Calculated properties

compound	space group	functional	result
monoclinic HfS2 (hafnium disulfide)	C2/m, monoclinic	r2SCAN	volume of the unit cell (18 atoms) 406.3 Å³
NbWMo2	Imm2	BEEF-vdW	cell volume (8 atoms) 131.7 Å³
trigonal HfSnS4	P3m1, trigonal	r²SCAN+D3(BJ)	volume of the conventional unit cell (6 atoms) 136.3 Å³
monoclinic Tl8Bi2O7	P2, monoclinic	r2SCAN	conventional cell volume (Z = 1) 393.0 Å³
tetragonal Ca2ZnPN	P4/mmm, tetragonal	r2SCAN	conventional cell volume (5 atoms) 89.70 Å³
CsAuS	Cmcm	PBEsol+D3(BJ)	volume of the unit cell (Z = 4) 356.2 Å³; volume per atom 29.68 Å³
monoclinic ZrNbNi2	Pm, monoclinic	BLYP	volume of the conventional unit cell 65.46 Å³; number of formula units Z 1; volume per atom 16.36 Å³
monoclinic (H2O2)(Cl2)2	P2_1, monoclinic	r²SCAN+D3	unit-cell volume 283.4 Å³; number of atoms in the cell 16
triclinic Li11AgZr4Nb4Te8O48	P1, triclinic	r²SCANh	volume of the unit cell 843.6 Å³; number of atoms in the cell 76
orthorhombic K2NaInAs2	Ibam, orthorhombic	r²SCAN+rVV10	conventional cell volume (24 atoms) 688.8 Å³; volume per atom 28.70 Å³
tetragonal CaWO4 (calcium tungstate)	I4_1/amd, tetragonal	r2SCAN	cell volume 360.7 Å³; number of atoms in the cell 24
trigonal TcAg2Zn	P-3m1, trigonal	r2SCAN	unit cell volume 125.0 Å³; number of formula units Z 2
orthorhombic Be3TeSe2	Imm2, orthorhombic	r²SCAN+rVV10	volume of the conventional unit cell (12 atoms) 225.2 Å³; volume per atom 18.77 Å³
triclinic C11H17NS3	P1, triclinic	rVV10	conventional cell volume 309.5 Å³; number of atoms in the cell 32
MgCdZnO3	P3m1	MACE-MPA-0+D3(BJ) (machine-learned potential)	volume of the unit cell (Z = 1) 80.59 Å³; volume per atom 13.43 Å³
trigonal ScInPbBr6	P312, trigonal	WC	unit cell volume (9 atoms) 302.9 Å³